- Mg5ZnSb4 (space group I212121): r2SCAN unit-cell volume 2282 Å³, number of formula units Z 8
- B20 RhGe (space group No. 198): PBE unit-cell volume 124.2 Å³, number of atoms in the cell 8, volume per atom 15.53 Å³
- TiZrCr (space group Imma): r2SCAN unit-cell volume (Z = 4) 202.3 Å³
- PdIn2Si2 (space group No. 164): PET-OMAD-S (machine-learned potential) unit-cell volume 100.4 Å³, number of formula units Z 1
- MnNp3S6 (space group No. 36): r2SCAN unit-cell volume (40 atoms) 956.4 Å³, volume per atom 23.91 Å³
- YAgBr4 (space group No. 12): r2SCAN+rVV10 unit-cell volume (12 atoms) 362.3 Å³
- Na2Li2TaO4 (space group No. 12): PBEsol unit-cell volume 210.5 Å³, number of atoms in the cell 18
- PdCdIn4 (space group P4/mmm): vdW-DF3-opt2 unit-cell volume (Z = 1) 147.6 Å³